Crystal	Symmetry	Method	Largest atomic moment [μB]	Magnetisation [T]	Lead of parallel spins over the best other order [meV per magnetic atom]
NiTi2O5	Cmc21	r²SCAN+U	1.67	0.00	-1